DFT results

1. Cs2In7Bi (P-4m2): r2SCAN shortest In–In bond length 2.96 angstrom, nearest-neighbour In–Bi distance 3.11 angstrom, nearest-neighbour Cs–In distance 3.96 angstrom
2. SrMn3(P2O7)2 (P21/c): r2SCAN+U nearest-neighbour P–O distance 1.51 angstrom, nearest-neighbour Mn–O distance 2.14 angstrom, nearest-neighbour Sr–O distance 2.57 angstrom
3. Lu4Zn5Ge6 (Cmc21, #36): r2SCAN nearest-neighbour Zn–Ge distance 2.47 angstrom, shortest Ge–Ge bond length 2.49 angstrom, nearest-neighbour Lu–Ge distance 2.83 angstrom
4. Gd3SiI3 (I4132): r2SCAN+rVV10 nearest-neighbour Gd–Si distance 2.82 angstrom, nearest-neighbour Gd–I distance 3.16 angstrom
5. BaNbO2N (P4mm, #99): r2SCAN nearest-neighbour Nb–N distance 1.80 angstrom, nearest-neighbour Nb–O distance 2.05 angstrom, nearest-neighbour Ba–O distance 2.82 angstrom
6. K2Cu3MgF12 (R-3m): r2SCAN nearest-neighbour Cu–F distance 1.87 angstrom, nearest-neighbour Mg–F distance 1.97 angstrom, nearest-neighbour K–F distance 2.83 angstrom
7. NpOCl4 (I4/m, #87): r2SCAN+rVV10 nearest-neighbour Np–O distance 2.02 angstrom, nearest-neighbour Np–Cl distance 2.46 angstrom
8. Ca2Au3Ga4 (Cmce, #64): r2SCAN nearest-neighbour Au–Ga distance 2.62 angstrom, nearest-neighbour Ca–Ga distance 3.13 angstrom
9. NbPt2 (I4/mmm): r2SCAN shortest Pt–Pt bond length 2.74 angstrom, nearest-neighbour Nb–Pt distance 2.77 angstrom
10. La6P5 (C2/m): r2SCAN+rVV10 nearest-neighbour La–P distance 2.90 angstrom
11. C16H9F4IN4O (P-1, #2): r2SCAN+rVV10 nearest-neighbour H–O distance 1.03 angstrom, nearest-neighbour C–H distance 1.08 angstrom, shortest N–N bond length 1.25 angstrom, nearest-neighbour C–N distance 1.33 angstrom, nearest-neighbour C–O distance 1.33 angstrom, nearest-neighbour C–F distance 1.34 angstrom
12. Cu12Zn3Ge (P4/mmm, #123): r2SCAN nearest-neighbour Cu–Zn distance 2.55 angstrom, shortest Cu–Cu bond length 2.56 angstrom, nearest-neighbour Cu–Ge distance 2.58 angstrom
13. U3Sb4 (I-43d, #220): r2SCAN+rVV10 nearest-neighbour U–Sb distance 3.14 angstrom
14. GaCr2VO6 (R3): r2SCAN+U nearest-neighbour Ga–O distance 1.92 angstrom, nearest-neighbour Cr–O distance 1.96 angstrom, nearest-neighbour V–O distance 1.97 angstrom
15. C12H11Cl2HgNO3 (P-1, #2): r2SCAN+rVV10 nearest-neighbour H–C distance 1.08 angstrom, nearest-neighbour C–O distance 1.21 angstrom, nearest-neighbour N–C distance 1.32 angstrom, shortest C–C bond length 1.37 angstrom, nearest-neighbour Hg–Cl distance 2.38 angstrom
16. Ca2PtSnO6 (P21/c, #14): r2SCAN nearest-neighbour Pt–O distance 2.03 angstrom, nearest-neighbour Sn–O distance 2.06 angstrom, nearest-neighbour Ca–O distance 2.30 angstrom
17. ErOBr (P4/nmm, #129): r2SCAN+rVV10 nearest-neighbour Er–O distance 2.19 angstrom, nearest-neighbour Er–Br distance 3.13 angstrom
18. Ba2CaSeO6 (Fm-3m, #225): r2SCAN nearest-neighbour Se–O distance 1.82 angstrom, nearest-neighbour Ca–O distance 2.28 angstrom, nearest-neighbour Ba–O distance 2.91 angstrom
19. Ho2UO6 (Immm, #71): r2SCAN nearest-neighbour U–O distance 2.15 angstrom, nearest-neighbour Ho–O distance 2.31 angstrom
20. La3Ni7Zn2 (R-3m, #166): r2SCAN nearest-neighbour Ni–Zn distance 2.47 angstrom, shortest Ni–Ni bond length 2.53 angstrom, nearest-neighbour La–Ni distance 2.96 angstrom, nearest-neighbour La–Zn distance 2.99 angstrom
21. ScPd5Zn4 (P4/mmm): r2SCAN nearest-neighbour Pd–Zn distance 2.64 angstrom, nearest-neighbour Sc–Pd distance 2.75 angstrom
22. C16H14O4S2 (P-1, #2): r2SCAN+rVV10 nearest-neighbour C–H distance 1.08 angstrom, nearest-neighbour C–O distance 1.22 angstrom, shortest C–C bond length 1.38 angstrom, nearest-neighbour C–S distance 1.77 angstrom
23. ZrIrGa2 (Cmcm): r2SCAN nearest-neighbour Ir–Ga distance 2.53 angstrom, nearest-neighbour Zr–Ir distance 2.78 angstrom
24. Li4Sc3InS8 (R-3m, #166): r2SCAN nearest-neighbour Sc–S distance 2.59 angstrom, nearest-neighbour In–S distance 2.62 angstrom, nearest-neighbour Li–S distance 2.64 angstrom